Task: estimate the r2SCAN meta-GGA result for Ni₂FeAl in I4/mmm.
Answer: interband ε2 (0.5 eV) 25, interband ε2 (0.75 eV) 16, interband ε2 (1 eV) 10, interband ε2 (1.25 eV) 8.3, interband ε2 (1.5 eV) 8.8 and interband ε2 (2 eV) 17

Q: What does HSE06 hybrid DFT give for C₁₄H₁₀N₂O in P1̄?
A: The calculated band gap is 3.67 eV.